Calculated properties

[r2SCAN meta-GGA] CsKAs₂O₄ in C2, #5: D_calc = 3.942 g/cm3, mean distance to the closest neighbouring atom = 2.046 angstrom, length of lattice vector a = 7.434 angstrom, c-axis length = 5.250 angstrom, conventional unit cell angle β = 120.1 °, average nearest-neighbor distance at the 4-coordinate As site = 1.933 angstrom
[r²SCAN+rVV10] C₄H₁₀CuN₂O₄ in C2/m, #12: C44 = 4.0 GPa, C55 = 21.5 GPa, C66 = 2.9 GPa, C15 = -8.9 GPa, C25 = -0.6 GPa, C35 = -9.1 GPa